Simulation summary

Task: estimate the DFT-HSE06 result for ZrAu2 in #139.
Answer: lowest optical phonon at the zone centre (negative if imaginary) 102.6 cm⁻¹

Task: estimate the DFT-PBEsol result for LaSeO3F in #2 (ε = -4.5% along [001], all other strain components zero).
Answer: lowest optical phonon at the zone centre (negative if imaginary) 33.00 cm⁻¹, mean electronic relative permittivity 3.062 and long-wavelength refractive index (mean over directions) 1.750